First-principles data

r2SCAN meta-GGA run on YPdPt4 (F-43m) finished: conventional cell volume (24 atoms) = 418.3 Å³, volume per atom = 17.43 Å³
r2SCAN+U run on Na2NiTiO4 (P2/c) finished: conventional cell volume = 167.2 Å³, number of formula units Z = 2
PBE+D3 run on In4GaAsPSb3 (Cm) finished: conventional cell volume = 622.9 Å³, number of formula units Z = 2, volume per atom = 31.14 Å³
DFT (PBEsol) run on LaMnTiSn2 (I-4m2) (remark: doubtful) finished: conventional cell volume = 226.7 Å³, number of formula units Z = 2
DFT (PBEsol) run on KYIn2Br6 (R3) finished: conventional cell volume (hexagonal axes, 30 atoms) = 1103 Å³
HSE06+D3(BJ) run on Sn4N4At3Br (Fmm2) finished: conventional cell volume = 1114 Å³, number of atoms in the cell = 48, volume per atom = 23.22 Å³
MACE-MPA-0 (machine-learned potential) run on NaLa2AgTe4 (P2/m) finished: conventional cell volume (Z = 1) = 268.7 Å³
r2SCAN meta-GGA run on LiW2O6 (P4_2/mnm) finished: conventional cell volume (18 atoms) = 200.3 Å³
HSE06 hybrid DFT run on InAl7As7Sb (Cm) finished: conventional cell volume (32 atoms) = 774.6 Å³
HISS run on TaAu3 (P4/mmm) finished: conventional cell volume (Z = 1) = 69.44 Å³
DFT (PBEsol) run on Ga5Al3N6As2 (P3m1) finished: conventional cell volume (16 atoms) = 214.9 Å³
r2SCAN meta-GGA run on LuAgS2 (I4_1md) finished: conventional cell volume (16 atoms) = 336.6 Å³